DFT results

Compound, Symmetry, Theory, Result
YSc4Ga2N7, "Cm, #8", r²SCAN, volume of the unit cell (28 atoms) 326.5 Å³
K2NiF4-type Ca2GeO4, -, HSE, volume of the unit cell 162.8 Å³; number of atoms in the cell 14
Ni3Sn-type LaAl3, -, PET-MAD-S 1.6 (machine-learned potential), volume of the unit cell 179.9 Å³; number of atoms in the cell 8; volume per atom 22.49 Å³
CaCuOCl, "Cmcm, #63", r²SCAN, volume of the unit cell 316.5 Å³; number of atoms in the cell 16
Lu2Cu2O5, "Pna2_1, #33", r²SCAN+U, volume of the unit cell 449.3 Å³; number of atoms in the cell 36; volume per atom 12.48 Å³
Cu3Pt, "Pmm2, #25", MS-PBEl, volume of the unit cell 49.82 Å³; number of formula units Z 1
Na2TaNbO6, P4/mmm, DFT-LDA, volume of the unit cell 120.0 Å³; number of atoms in the cell 10
YS, "F-43m, #216", r²SCAN, volume of the unit cell (8 atoms) 228.2 Å³; volume per atom 28.53 Å³
AgTl5, I4/mcm, r²SCAN, volume of the unit cell 690.9 Å³; number of atoms in the cell 24
Cd3HgS2Se2, Cm, Stillinger-Weber (force field), volume of the unit cell (16 atoms) 421.3 Å³; volume per atom 26.33 Å³
YBiO3, "R3c, #161", HSEsol, volume of the unit cell (hexagonal axes) 464.1 Å³; number of formula units Z 6; volume per atom 15.47 Å³
HfTa3SiC2, "Cmcm, #63", r²SCAN, volume of the unit cell 388.1 Å³; number of formula units Z 4
BaNd2CuO5, "Pnma, #62", r²SCAN+U, volume of the unit cell (36 atoms) 539.3 Å³
Sc2GeSe, "R-3m, #166", r²SCAN, "volume of the unit cell (hexagonal axes, Z = 3) 250.8 Å³; volume per atom 20.90 Å³"
Fe6Ir2RhAu3, "C2/m, #12", HSE, volume of the unit cell (24 atoms) 348.0 Å³
AgCu2AsS4, Pmn21, r²SCAN, volume of the unit cell (Z = 2) 311.0 Å³; volume per atom 19.44 Å³
MnFeTi4O8, "F-43m, #216", GGA-PBEsol, volume of the unit cell 598.1 Å³; number of formula units Z 4
Mg8RuAg2, "Immm, #71", r²SCAN, volume of the unit cell 421.3 Å³; number of atoms in the cell 22
TlPbI3, "Cmcm, #63", r²SCAN+rVV10, volume of the unit cell 812.4 Å³; number of formula units Z 4; volume per atom 40.62 Å³
Ag2PbSe3, "Cmc2_1, #36", r²SCAN+rVV10, volume of the unit cell 681.4 Å³; number of formula units Z 4
IrPdSi, "P4/nmm, #129", r²SCAN, volume of the unit cell (6 atoms) 84.93 Å³
ordered Sc0.25In0.25Al0.5N, "P2/m, #10", GGA-PBEsol, volume of the unit cell 80.67 Å³; number of atoms in the cell 8
Zn4Mg3Se3Te4, R3m, PET-MAD-S 1.6 (machine-learned potential), "volume of the unit cell (hexagonal axes, 42 atoms) 1171 Å³"
ZrFe4Al, "F-43m, #216", r²SCAN, volume of the unit cell (Z = 4) 326.2 Å³